DFT results

r²SCAN run on monoclinic Ba2Ga2Al3 (space group C2/m) finished: Ba-site Vzz = -4.27 ×10²¹ V/m², asymmetry parameter η of the Ba EFG tensor = 0.46, Ba quadrupolar coupling magnitude = 24.4 MHz, max. NQR freq. (Ba) = 12.6 MHz, Ga-site Vzz = 7.72 ×10²¹ V/m², asymmetry parameter η of the Ga EFG tensor = 0.04
MACE-MPA-0+D3(BJ) (machine-learned potential) run on YSc2AlN4 (space group R3m) finished: lowest zone-centre optic mode frequency (negative when imaginary) = 126.3 cm-1
r²SCAN+rVV10 run on monoclinic In(TeO3)Cl (space group P21/c) finished: mean In on-site force constant = 228 N/m, mean Te on-site force constant = 434 N/m, mean Cl on-site force constant = 71 N/m, mean O on-site force constant = 213 N/m
r²SCAN+rVV10 run on In(TeO3)F (space group P21/c) finished: formation energy relative to the convex hull = 0.0 meV per atom, atomisation energy per atom = 4.20 eV per atom, volumetric mass density = 5.99 g/cm^3, spin-orbit-corrected formation energy per atom = -1.758 eV per atom